formula & symmetry & case & method & remark & result \\
\hline
KAg2SbS4 & I-42m & holes & r2SCAN with spin–orbit coupling & The undoped crystal's own electrons and holes change the coefficient by 10 μV/K or more up to 10¹⁹ per cm³ at 900 K, and the second set's often at heavier doping and lower temperature too. Those values hang on the gap, and on giving electrons and holes the same relaxation time. r2SCAN usually makes a gap too narrow. HSE06 gives these bands a gap of 1.28 eV & thermopower at 900 K for a doping level of 1e+18 cm⁻³ 129 μV/K; thermopower at 900 K for a doping level of 1e+19 cm⁻³ 389 μV/K; thermopower at 900 K for a doping level of 1e+20 cm⁻³ 223 μV/K; thermopower at 900 K for a doping level of 1e+21 cm⁻³ 113 μV/K \\
BaVN2 & Cmce & holes & r2SCAN with spin–orbit coupling & The undoped crystal's own electrons and holes change the coefficient by 10 μV/K or more up to 10¹⁸ per cm³ at 300 K, up to 10²⁰ at 600 K and up to 10²¹ at 900 K, and the second set's often at heavier doping and lower temperature too. Those values, of which some even have their sign reversed, hang on the gap, and on giving electrons and holes the same relaxation time. r2SCAN usually makes a gap too narrow & thermopower at 900 K for a doping level of 1e+18 cm⁻³ -113 μV/K; thermopower at 900 K for a doping level of 1e+19 cm⁻³ -106 μV/K; thermopower at 900 K for a doping level of 1e+20 cm⁻³ -32 μV/K; thermopower at 900 K for a doping level of 1e+21 cm⁻³ 148 μV/K \\
KScH2As2O8 & #15 & holes & r2SCAN with spin–orbit coupling & The holes are so heavy that they may hop rather than move in bands, which the calculation assumes & thermopower at 900 K for a doping level of 1e+18 cm⁻³ 878 μV/K; thermopower at 900 K for a doping level of 1e+19 cm⁻³ 680 μV/K; thermopower at 900 K for a doping level of 1e+20 cm⁻³ 482 μV/K; thermopower at 900 K for a doping level of 1e+21 cm⁻³ 284 μV/K \\
K2SrCdSb2 & Pmc21 & electrons & r2SCAN with spin–orbit coupling & The undoped crystal's own electrons and holes change the coefficient by 10 μV/K or more up to 10¹⁸ per cm³ at 900 K, and the second set's often at heavier doping and lower temperature too. Those values hang on the gap, and on giving electrons and holes the same relaxation time. r2SCAN usually makes a gap too narrow. HSE06 gives these bands a gap of 0.73 eV & thermopower at 900 K for a doping level of 1e+18 cm⁻³ -316 μV/K; thermopower at 900 K for a doping level of 1e+19 cm⁻³ -238 μV/K; thermopower at 900 K for a doping level of 1e+20 cm⁻³ -115 μV/K \\
DySBr & #59 & holes & r2SCAN with spin–orbit coupling & - & thermopower at 900 K for a doping level of 1e+18 cm⁻³ 676 μV/K; thermopower at 900 K for a doping level of 1e+19 cm⁻³ 478 μV/K; thermopower at 900 K for a doping level of 1e+20 cm⁻³ 287 μV/K; thermopower at 900 K for a doping level of 1e+21 cm⁻³ 140 μV/K \\
In3AsTe3 & #8 & electron transport & HSE06 with spin–orbit coupling & - & thermopower at 900 K for a doping level of 1e+18 cm⁻³ -188 μV/K; thermopower at 900 K for a doping level of 1e+19 cm⁻³ -167 μV/K; thermopower at 900 K for a doping level of 1e+20 cm⁻³ -92 μV/K \\
AsTe & #164 & electron transport & r2SCAN with spin–orbit coupling & The undoped crystal's own electrons and holes change the coefficient by 10 μV/K or more up to 10²⁰ per cm³ at 300 K, up to 10²⁰ at 600 K and up to 10²⁰ at 900 K, and the second set's often at heavier doping and lower temperature too. Those values hang on the overlap, and on giving electrons and holes the same relaxation time. r2SCAN can close a real gap & thermopower at 900 K for a doping level of 1e+21 cm⁻³ -103 μV/K \\
AgC3N2H6S & P-1 & electrons & r2SCAN with spin–orbit coupling & - & thermopower at 900 K for a doping level of 1e+18 cm⁻³ -668 μV/K; thermopower at 900 K for a doping level of 1e+19 cm⁻³ -470 μV/K; thermopower at 900 K for a doping level of 1e+20 cm⁻³ -274 μV/K; thermopower at 900 K for a doping level of 1e+21 cm⁻³ -97 μV/K \\
Sr3Se2S & #164 & electron transport & HSE06 with spin–orbit coupling & - & thermopower at 900 K for a doping level of 1e+18 cm⁻³ -632 μV/K; thermopower at 900 K for a doping level of 1e+19 cm⁻³ -434 μV/K; thermopower at 900 K for a doping level of 1e+20 cm⁻³ -242 μV/K; thermopower at 900 K for a doping level of 1e+21 cm⁻³ -83 μV/K \\
AgCd2GaTe4 & #121 & holes & r2SCAN with spin–orbit coupling & The undoped crystal's own electrons and holes change the coefficient by 10 μV/K or more up to 10¹⁸ per cm³ at 900 K, and the second set's often at heavier doping and lower temperature too. Those values hang on the gap, and on giving electrons and holes the same relaxation time. r2SCAN usually makes a gap too narrow. HSE06 gives these bands a gap of 1.18 eV & thermopower at 900 K for a doping level of 1e+18 cm⁻³ 529 μV/K; thermopower at 900 K for a doping level of 1e+19 cm⁻³ 425 μV/K; thermopower at 900 K for a doping level of 1e+20 cm⁻³ 238 μV/K; thermopower at 900 K for a doping level of 1e+21 cm⁻³ 91 μV/K \\
Mg2HgCdS4 & I-42m & holes & r2SCAN with spin–orbit coupling & - & thermopower at 900 K for a doping level of 1e+18 cm⁻³ 772 μV/K; thermopower at 900 K for a doping level of 1e+19 cm⁻³ 574 μV/K; thermopower at 900 K for a doping level of 1e+20 cm⁻³ 377 μV/K; thermopower at 900 K for a doping level of 1e+21 cm⁻³ 193 μV/K \\
Ba3InB9O18 & P63/m & holes & HSE06 with spin–orbit coupling & - & thermopower at 900 K for a doping level of 1e+18 cm⁻³ 791 μV/K; thermopower at 900 K for a doping level of 1e+19 cm⁻³ 593 μV/K; thermopower at 900 K for a doping level of 1e+20 cm⁻³ 395 μV/K; thermopower at 900 K for a doping level of 1e+21 cm⁻³ 197 μV/K \\
Te3SeO8 & P-1 & electrons & HSE06 with spin–orbit coupling & - & thermopower at 900 K for a doping level of 1e+18 cm⁻³ -722 μV/K; thermopower at 900 K for a doping level of 1e+19 cm⁻³ -524 μV/K; thermopower at 900 K for a doping level of 1e+20 cm⁻³ -327 μV/K; thermopower at 900 K for a doping level of 1e+21 cm⁻³ -141 μV/K \\
thortveitite-type Cd2V2O7 & - & holes & r2SCAN with spin–orbit coupling & - & thermopower at 900 K for a doping level of 1e+18 cm⁻³ 818 μV/K; thermopower at 900 K for a doping level of 1e+19 cm⁻³ 619 μV/K; thermopower at 900 K for a doping level of 1e+20 cm⁻³ 422 μV/K; thermopower at 900 K for a doping level of 1e+21 cm⁻³ 230 μV/K \\
Ba2HfTe2S2 & #139 & electron transport & HSE06 with spin–orbit coupling & - & thermopower at 900 K for a doping level of 1e+18 cm⁻³ -219 μV/K; thermopower at 900 K for a doping level of 1e+19 cm⁻³ -325 μV/K; thermopower at 900 K for a doping level of 1e+20 cm⁻³ -147 μV/K \\
Ca2CdP2 & #36 & electron transport & r2SCAN with spin–orbit coupling & - & thermopower at 900 K for a doping level of 1e+18 cm⁻³ -670 μV/K; thermopower at 900 K for a doping level of 1e+19 cm⁻³ -473 μV/K; thermopower at 900 K for a doping level of 1e+20 cm⁻³ -280 μV/K; thermopower at 900 K for a doping level of 1e+21 cm⁻³ -116 μV/K \\